Computed values

Task: estimate the DFT-r2SCAN result for ScPtAuAl in F-43m, No. 216.
Answer: volume of the unit cell 268.4 Å³ and number of atoms in the cell 16

Q: What does DFT-r2SCAN give for KTa7Nb2C9 in P4/mmm, No. 123?
A: The cell volume V is 237.7 Å³ and the number of atoms in the cell is 19.

Q: What does r²SCAN+U give for Li2MoTcO6 in R3, No. 146?
A: The volume of the unit cell (hexagonal axes) is 300.9 Å³ and the number of formula units Z is 3.

Task: estimate the DFT-PBE result for Ag2FeO2 in R-3m, No. 166.
Answer: cell volume (hexagonal axes, Z = 3) 187.0 Å³

Task: estimate the r²SCAN+rVV10 result for Rb2Tl2HgMn5Te8 in P21212.
Answer: unit cell volume 1149 Å³, number of formula units Z 2 and volume per atom 31.91 Å³

Task: estimate the DFT-PBEsol result for Cu2SiSe3 in Cc.
Answer: volume of the unit cell (Z = 4) 487.9 Å³

Task: estimate the DFT-r2SCAN result for CaIn2O2 in Cm.
Answer: cell volume V 2512 Å³ and number of formula units Z 30

Q: What does N12 give for LaPt2Zn2 in I4/mmm?
A: The cell volume (Z = 2) is 190.8 Å³ and the volume per atom is 19.08 Å³.